First-principles data

compound, symmetry, system, method, formation energy of H_i⁺ at the VBM [eV]
orthorhombic Li2Cu2SiTe3Se, Pnma, H_i defect, "r2SCAN, against HSE06's band edges", 0.88